DFT results

Task: estimate the r2SCAN result for a neutral C vacancy (site 3 of 4) in Hf2ZrC3 (space group P-3m1) (36-atom cell).
Answer: avg. 1NN radial relaxation around the defect (+ outward, − inward) 0.111 angstrom and maximum atomic displacement in the host lattice 0.111 angstrom

Q: What does r²SCAN+rVV10 with HSE06 band edges give for a germanium vacancy (V_Ge) in Ba2GeP2 (space group P21/c, #14) (in the growth limit that most favours this defect)?
A: The ΔHf (EF = E_VBM + Eg/2) is 1.05 eV.

Q: What does PBEsol give for Cu2CdSnSeTe3 (space group Cm, #8) (-1.5% uniaxial strain parallel to [010])?
A: The wavenumber of the lowest-lying optical phonon at the Brillouin zone centre (negative if imaginary) is 42.02 1/cm.

Task: estimate the r2SCAN result for CaPtSn (space group Pnma).
Answer: D(EF) with spin-orbit interaction 0.40 per eV per atom